## SmEr9Bi2Pt2Sn7Ge2SiO42 (space group C2/m), temperature: 300
r²SCAN results
isotopically pure average lattice thermal conductivity at 300 K (r2SCAN, BTE): 2.17 W/(m·K)
four-phonon (4ph) share of scattering among the phonons responsible for heat transport at 300 K from the Peierls–Boltzmann equation in r2SCAN: 12.4 %
cutoff MFP giving half of the total lattice thermal conductivity at 300 K by the BTE with the r2SCAN meta-GGA: 38.0 nm